Simulation summary

When YRuAsO (#129) is calculated with r²SCAN (remark: metallic, and in good metals electrons carry most of the heat), the bulk over shear modulus is 2.22, the longitudinal sound speed is 5.06 km/s, the transverse sound speed is 2.69 km/s, the mean sound speed is 3.00 km/s, the Debye temperature is 352 K and the minimum lattice thermal conductivity is 0.90 W/(m K).
When (AsCl4)(AsF6) (#85) is calculated with r²SCAN+rVV10, the distance to the next valence band is 0.00 eV.
When FePdPt14 (#38) is calculated with r²SCAN, the nearest neighbours (Fe–Pt) is 2.73 Å, the nearest neighbours (Pt–Pt) is 2.74 Å and the nearest neighbours (Pd–Pt) is 2.75 Å.
When Zr6RhIn2 (#189) is calculated with r²SCAN, the bulk modulus is 108 GPa.
When AgAuIn2 (#38) is calculated with r²SCAN, the states at the Fermi level is 0.30 per eV per atom.
We ran r²SCAN+rVV10 on a-Ge16S84 (remark: a learned potential made the glass) and found that its density is 2.326 g/cm³, its Young's modulus is 9.755 GPa, its mean coordination is 2.320, its mean bond length is 2.158 Å and its formation energy is -0.097 eV/atom.
We ran r²SCAN on Ca3Be2(HPO4)2(PO4)2·4H2O (#2) and found that its elastic constant (C11) is 101 GPa, its elastic constant (C12) is 39.1 GPa, its elastic constant (C13) is 49.1 GPa, its elastic constant (C22) is 98.1 GPa, its elastic constant (C23) is 30.6 GPa and its elastic constant (C33) is 82.1 GPa.
We ran r²SCAN on SrV6O11 (#194) and found that its formation energy is -2.8 eV/atom.
When ThCu2Si2 (#139) is calculated with PBEsol + spin-orbit coupling, the phonon energy below which half of the resistivity at 77 K lies is 12 meV.
We ran HSE on the (0 1 0) C10H8Br4CdN2 surface (#14) (H termination above Br, C (out of CN), a half layer of C, H, a half layer of C, a half layer of C, H, a half layer of C, N (out of CN), H and Br, from the bulk band edges) and found that its surface electron affinity is 1.4 eV.
We ran r²SCAN+U on iron dititanate (#63) and found that its highest phonon frequency is 843 cm-1, its highest longitudinal phonon frequency at gamma is 838 cm-1, its mean phonon frequency is 373 cm-1, its Debye temperature of the mean phonon frequency is 715 K, its widest phonon gap is 0 cm-1 and its zero point energy is 69.3 meV/atom.
When scheelite-type europium orthovanadate is calculated with r²SCAN and HSE06, the highest polar longitudinal frequency is 953 cm-1.